## Pb₂SO₅ [#12]
SevenNet-l3i5 (machine-learned potential) results
cell volume V (32 atoms): 529.1 Å³

## YCoNi4 [Cmmm]
DFT (PBEsol) results
cell volume V (12 atoms): 156.8 Å³

## Cu₃Ag₃Sn₂ [#187]
DFT (r2SCAN) results
cell volume V (8 atoms): 132.6 Å³

## Ta₂MoC₂ [#70]
DFT (r2SCAN) results
cell volume V (80 atoms): 996.8 Å³

## Zn2GeSiSb4 [I-4]
PET-OMAD-S+D3(BJ) (machine-learned potential) results
cell volume V: 425.3 Å³
number of formula units Z: 2

## SrZn₂O₃ [#36]
r²SCAN0 results
cell volume V: 335.5 Å³
number of formula units Z: 4

## LaAsTe [#62]
r²SCANh results
cell volume V: 345.8 Å³
number of formula units Z: 4
volume per atom: 28.82 Å³

## KHTe [#1]
GAM results
remark: doubtful
cell volume V (6 atoms): 191.8 Å³
volume per atom: 31.97 Å³